Simulation summary

PBE gives Th₃Pd₃Bi₄ (I-43d, #220) a total magnetic moment per formula unit of 0.00 μB.

optPBE-vdW predicts that Mn₂Pt₃Ni₅ (P4/mmm, #123) (remark: another spin order may be lower) has a total magnetic moment per formula unit of 9.78 μB.

r2SCAN gives SrTi₃Au₅ (C2/m, #12) a total magnetic moment per formula unit of 0.00 μB.

r2SCAN+rVV10 predicts that Mn₃FeCrS₅ (C222₁, #20) has a total magnetic moment per formula unit of 0.00 μB.